First-principles data

According to r2SCAN, ScAgGe [P-62m] (remark: metallic, and in good metals electrons carry most of the heat) has a Pugh ratio (K/G) of 1.71, a v_l of 5.19 km s⁻¹, a shear sound velocity of 2.97 km s⁻¹, a v_m of 3.30 km s⁻¹, a Debye temperature of 373 K and a lower limit of lattice thermal conductivity of 0.89 W/m-K.
According to r2SCAN, orthorhombic TiCu₄Al intermetallic [Cmmm, no. 65] has a volume-normalized absorption cross section of a small nanosphere in water (400–700 nm) of 11 μm²/μm³ and a volume-normalized absorption cross section of a small nanosphere in water (700–1350 nm) of 4.1 μm²/μm³.
According to PBEsol, trigonal potassium cadmium thallium chloride (KCdTlCl₆) [P312, no. 149] has a bulk elastic modulus of 16 GPa.
At the r2SCAN level, rhombohedral calcium palladium fluoride (CaPdF₆) [R-3, no. 148] (at 300 K) shows a lattice contribution to the thermal conductivity parallel to a of 1.6 W/m-K, a phonon thermal conductivity along b of 1.6 W/m-K and a κ_L along c of 2.2 W/m-K.
At the optB88-vdW level, orthorhombic titanium vanadium oxide (TiVO₄) [P2₁2₁2₁, no. 19] (remark: doubtful: it includes the strain energy of another functional's geometry) shows a formation enthalpy of -2.96 eV per atom.
At the r2SCAN+rVV10 with HSE06 band edges level, the hexagonal KSnAs (10-10)/orthorhombic LaYO₃ (001) interface shows a VBO (KSnAs relative to LaYO₃) of 3.20 eV and a CBO (KSnAs relative to LaYO₃) of -2.29 eV.
At the r2SCAN+rVV10 and r2SCAN level, NbOI2 [C2] shows a valence-band Fröhlich constant of 2.27, a polaron binding energy for holes of 121 meV, a hole effective mass including the polaron correction of 4.3 m_e and an average energy of the polar longitudinal-optic modes of 47 meV.
According to HSE06 + SOC, holes in the valence band of monoclinic yttrium disulfide [C2/m, no. 12] has a thermoelectric power (TEP) at 600 K with doping of 1e+18 per cubic centimetre of 700 uV/K, a thermoelectric power (TEP) at 600 K with doping of 1e+19 per cubic centimetre of 502 uV/K, a thermoelectric power (TEP) at 600 K with doping of 1e+20 per cubic centimetre of 308 uV/K and a thermoelectric power (TEP) at 600 K with doping of 1e+21 per cubic centimetre of 142 uV/K.